First-principles data

According to r2SCAN+rVV10, non-crystalline Al₃₈La₂O₆₀ (remark: a learned potential made the glass) has a gravimetric density of 3.397 g/cm^3, a Young's modulus of 145.207 GPa, a mean cationic coordination number ⟨CN⟩ of 4.775, a bond length averaged over all bonds of 1.870 angstrom and a ΔE_f of -3.251 eV/atom.
According to r2SCAN meta-GGA, a-ZrCuTi (atomic ratio Zr:Cu:Ti = 53:35:12) (remark: a learned potential made the glass) has a gravimetric density of 6.865 g/cm^3, a mean coordination number of 12.16, a bond length averaged over all bonds of 2.961 angstrom and a ΔE_f of 0.004 eV/atom.
At the r2SCAN meta-GGA level, Mn₃W₃B₄ (No. 38) shows a volumetric mass density of 12.29 g/cm^3, an energy relative to competing phases of 13 meV per atom, a cohesive energy of 6.24 eV/atom and a DOS(E_F) of 0.29 per eV per atom.
At the r2SCAN meta-GGA level, Al₅PBi₂Sb₂ (No. 160) shows a volumetric mass density of 4.810 g/cm^3, an average nearest-neighbor distance ⟨d_NN⟩ of 2.600 angstrom, a length of lattice vector a of 4.319 angstrom, a lattice parameter c of 53.04 angstrom and a mean first-shell distance ⟨R⟩ for the Al site of 2.642 angstrom.
According to r2SCAN meta-GGA, TiCo7 (Fm-3m) has a volumetric mass density of 8.44 g/cm^3, a cohesive energy of 4.77 eV/atom and a DOS(E_F) of 0.49 per eV per atom.
At the r2SCAN+U level, NiS₃O₉ (No. 9) shows a volumetric mass density of 2.75 g/cm^3 and an energy relative to competing phases of 43 meV per atom.
At the r2SCAN+rVV10 level, LiPbI3 (P21/m) shows a volumetric mass density of 5.10 g/cm^3, an energy relative to competing phases of 19 meV per atom and a cohesive energy of 2.76 eV/atom.
At the r2SCAN+rVV10 level, amorphous Al57Si43 oxynitride with 49% N (remark: a learned potential made the glass) shows a specific mass of 3.04 g/cm^3.
At the r2SCAN meta-GGA level, InNi₂Th (No. 225) shows a volumetric mass density of 10.43 g/cm^3, an energy relative to competing phases of 129 meV per atom, a cohesive energy of 4.72 eV/atom and a DOS(E_F) of 1.02 per eV per atom.
At the r2SCAN+rVV10 level, Ag₂Y₅Sb (No. 140) shows a volumetric mass density of 6.12 g/cm^3, a cohesive energy of 4.37 eV/atom and a DOS(E_F) of 0.84 per eV per atom.
At the r2SCAN meta-GGA level, CaO₄ (No. 139) shows a volumetric mass density of 2.68 g/cm^3, an energy relative to competing phases of 138 meV per atom, a cohesive energy of 3.84 eV/atom and a DOS(E_F) of 0.22 per eV per atom.
According to r2SCAN meta-GGA, PdPtLa₂AsP (No. 8) has a volumetric mass density of 8.687 g/cm^3, an average nearest-neighbor distance ⟨d_NN⟩ of 2.687 angstrom, a length of lattice vector a of 17.87 angstrom, a cell parameter along the b axis of 4.309 angstrom, a lattice parameter c of 7.494 angstrom and a β (conventional cell) of 114.8 °.
At the r2SCAN meta-GGA level, Co₂Cd₂RbKCl₁₂ (No. 5) shows a volumetric mass density of 2.966 g/cm^3, an average nearest-neighbor distance ⟨d_NN⟩ of 2.406 angstrom, a length of lattice vector a of 15.36 angstrom, a cell parameter along the b axis of 11.13 angstrom, a lattice parameter c of 6.431 angstrom and a β (conventional cell) of 114.6 °.
According to r2SCAN meta-GGA, BiSb₃In₄O₁₂ (No. 6) has a volumetric mass density of 7.515 g/cm^3, an average nearest-neighbor distance ⟨d_NN⟩ of 2.077 angstrom, a length of lattice vector a of 5.494 angstrom, a cell parameter along the b axis of 8.035 angstrom, a lattice parameter c of 6.135 angstrom and a β (conventional cell) of 90.88 °.
At the r2SCAN+rVV10 level, non-crystalline GaTeSe (atomic ratio Ga:Te:Se = 27:27:46) (remark: a learned potential made the glass) shows a gravimetric density of 4.936 g/cm^3, a Young's modulus of 24.282 GPa, a mean coordination number of 2.853, a bond length averaged over all bonds of 2.519 angstrom and a ΔE_f of -0.349 eV/atom.
According to r2SCAN meta-GGA, PdCoCrSrP₃ (No. 7) has a volumetric mass density of 5.59 g/cm^3, an energy relative to competing phases of 94 meV per atom, a cohesive energy of 4.17 eV/atom and a DOS(E_F) of 0.38 per eV per atom.